Simulation summary

Compound & Space group & Method & Result \\
\hline
RbLi3Hg4Br12 & R32 & r2SCAN+rVV10 & main component V$_{zz}$ of the EFG tensor at Rb 1.79 ×10²¹ V/m²; η$_Q$(Rb) 0.00; magnitude of e²qQ/h at the Rb site 5.78 MHz; highest NQR transition frequency for Rb 2.89 MHz; main component V$_{zz}$ of the EFG tensor at Li 0.012 ×10²¹ V/m² \\
Nb3SI3Br3Cl & P3m1 & r2SCAN+rVV10 & main component V$_{zz}$ of the EFG tensor at Nb -8.28 ×10²¹ V/m²; η$_Q$(Nb) 0.01; magnitude of e²qQ/h at the Nb site 64.1 MHz; highest NQR transition frequency for Nb 10.7 MHz; main component V$_{zz}$ of the EFG tensor at S -2.77 ×10²¹ V/m²; η$_Q$(S) 0.00 \\
BaLaPd2Ga2 & P-3m1 & DFT-r2SCAN & main component V$_{zz}$ of the EFG tensor at Ba -11.7 ×10²¹ V/m²; η$_Q$(Ba) 0.00; magnitude of e²qQ/h at the Ba site 66.8 MHz; highest NQR transition frequency for Ba 33.4 MHz; main component V$_{zz}$ of the EFG tensor at La -5.49 ×10²¹ V/m²; η$_Q$(La) 0.00 \\
Sc$_4$GeTeSe$_2$ & #10 & DFT-r2SCAN & main component V$_{zz}$ of the EFG tensor at Ge -0.63 ×10²¹ V/m²; η$_Q$(Ge) 0.59; magnitude of e²qQ/h at the Ge site 2.99 MHz; highest NQR transition frequency for Ge 0.484 MHz; main component V$_{zz}$ of the EFG tensor at Te 2.88 ×10²¹ V/m²; η$_Q$(Te) 0.37 \\
Sc$_6$GaBi$_2$ & #189 & DFT-r2SCAN & main component V$_{zz}$ of the EFG tensor at Ga -7.25 ×10²¹ V/m²; η$_Q$(Ga) 0.00; magnitude of e²qQ/h at the Ga site 30.0 MHz; highest NQR transition frequency for Ga 15.0 MHz; main component V$_{zz}$ of the EFG tensor at Bi 3.17 ×10²¹ V/m²; η$_Q$(Bi) 0.00 \\